Calculated properties

Crystal, Space group, Functional, Remark, Result
Cs4Tl2Ti2O7, P21/c, r²SCAN, -, total spin moment 0.00 μB/formula unit
iron tin lead oxide (FeSnPb2O6), R3, r²SCAN, another spin order may be lower, magnetic moment 4.0 μB/formula unit
Y6C3S, P21/m, r²SCAN, -, magnetic moment 0.15 μB per formula unit
SrCaFeGeO6, F-43m, PBEsol+U+SOC, another spin order may be lower, total magnetic moment 4.88 μB per formula unit
silver copper fluoride (Ag3CuF6), I4/m, r2SCAN+rVV10, -, total spin moment per formula unit 0.00 μB
K2CoGe2O6, C2221, r²SCAN, another spin order may be lower, net magnetic moment 3.00 μB per formula unit
yttrium cobalt phosphide (YCo2P2), P4/nmm, r²SCAN, -, total spin moment 0.76 μB/formula unit
InO, I4/mmm, HSE06, -, total magnetization 0.00 μB per formula unit
Li2Ti2CO2, P-3m1, r²SCAN, -, total magnetic moment 0.00 μB/formula unit
cesium iron niobium oxide (CsFeNb2O7), Pmc21, PBE+U, -, total magnetic moment 0.00 μB per formula unit
CuCd(AsO4)(OH), Pnma, r2SCAN+U, -, magnetic moment 0.00 μB per formula unit
Cs8At3Cl4, C2/m, r2SCAN+rVV10, -, total spin moment per formula unit 0.99 μB
TiV15O24, P1, r2SCAN+U, the magnetic order is undecided, total magnetic moment 5.00 μB per formula unit
Mn3As2, C2/m, r²SCAN, -, total spin moment per formula unit 0.00 μB
rubidium molybdenum sulfide (RbMo3S3), P63/m, r2SCAN+rVV10, -, total spin moment per formula unit 0.00 μB
sodium lead oxide (Na2Pb2O3), I213, r²SCAN, -, net moment 0.00 μB/formula unit